Computed values

r2SCAN, harmonic run on SnNi₂Sc₂ (P4/mbm) finished: lowest zone-centre optical mode frequency calculated with r2SCAN (negative if imaginary) = 97 cm^-1, highest zone-centre mode frequency from r²SCAN, neglecting LO–TO splitting = 238 cm^-1, softest cell-doubling zone-boundary phonon in r2SCAN (imaginary frequencies given as negative) = 34 cm^-1, phonon ω_min (r2SCAN, negative if imaginary, else 0) = 0 cm^-1, max. phonon freq. (r2SCAN) = 260 cm^-1, avg. phonon freq. (DFT, r2SCAN) = 157 cm^-1
PBEsol run on CoPS (cobalt phosphosulfide) (Pmn2₁), -1% uniaxial deformation along [100] finished: minimum optical phonon frequency ω_min at the Γ point (imaginary modes negative) = 198.5 cm^-1
r2SCAN run on Ga₄MnZnS₈ (C2) finished: Pugh's ductility index (B/G) = 1.71, longitudinal wave speed cL = 4.83 km/s, S-wave velocity VS = 2.77 km/s, Debye velocity = 3.08 km/s, Debye temperature (ΘD) = 330 K, minimum lattice thermal conductivity = 0.75 W/m-K
r2SCAN run on Pb₂SrRaO₆ (Pmc2₁) finished: average Bader volume of Ra = 25.6 Å³, average Bader volume of Sr = 17.1 Å³, average Bader volume of Pb = 13.7 Å³, average Bader volume of O = 14.4 Å³